DFT results

With r2SCAN+rVV10, we obtain for Ta₂Sb₂S₇ (Imm2) a distance to the convex hull of 108 meV/atom, a cohesive energy of the solid of 4.68 eV/atom, a crystallographic density Dx of 4.92 g/cm³ and a ΔHf (incl. SOC) of -0.689 eV/atom.